Computed values

| Compound | Symmetry | Theory | Remark | Total spin moment [μB per formula unit] |
|---|---|---|---|---|
| lanthanum magnesium germanide (LaMgGe) | Cmcm | DFT-r2SCAN | - | 0.00 |
| chromium sulfide (Cr$_{2}$S$_{3}$) | Fddd | DFT-r2SCAN | - | 0.00 |
| bismuth cadmium iodide (Bi$_{2}$Cd$_{3}$I$_{12}$) | P$\bar{3}$1m | DFT-r2SCAN | - | 0.00 |
| Ba2Sr2ZrW3O6N6 | Amm2 | r2SCAN+rVV10 | - | 0.00 |
| CuFe$_{3}$Sb$_{4}$Te$_{4}$ | Pm | AM05 | not the ground state | 8.46 |
| sodium nickel oxide (Na$_{2}$NiO$_{2}$) | Cmc2$_{1}$ | r2SCAN+U | - | 0.00 |
| Ca2HfO4 | C2/m | DFT-r2SCAN | - | 0.00 |
| barium cadmium arsenide (Ba$_{2}$CdAs$_{2}$) | Cmc2$_{1}$ | HSE06+D3 | - | 0.00 |
| Ra4RuO6 | I4/mmm | DFT-r2SCAN | the magnetic order is undecided | 2.07 |
| Ga2Al4O9 | P63cm | DFT-r2SCAN | - | 0.00 |
| titanium technetium oxide (TiTcO$_{4}$) | P2$_{1}$/c | r2SCAN+U | - | 0.00 |
| Ir2VGa | I4/mmm | DFT-r2SCAN | the magnetic order is undecided | 0.27 |